Computed values

CrO6SnV (P4_2nm, tetragonal), T/K = 300 by r2SCAN+U → frequency below which phonons contribute 50% of κL in 100 nm grains 109 cm^-1, frequency below which phonons contribute 90% of κL in 100 nm grains 290 cm^-1
Mo7S14Sb8 (P3, trigonal) by r2SCAN+rVV10 → crystal density 4.92 g/cm³, decomposition energy (negative if stable) 43 meV per atom, cohesive energy Ec 4.38 eV per atom
As2BaNiPd (I-4m2, tetragonal) by DFT (r2SCAN) → bare Drude plasma energy 4.35 eV, smallest principal Drude plasma energy ħω_p 2.49 eV, lowest plasmon frequency 12.98 eV, −ε1/ε2 at 633 nm 0.01, solar absorptance of an opaque sample 49 %, T_vis of a 10 nm film 53 %
S5SeSr6 (C2/m, monoclinic), (010) surface plane, 12.7 Å thin film by hybrid DFT (HSE06) → calculated E_gap 3.03 eV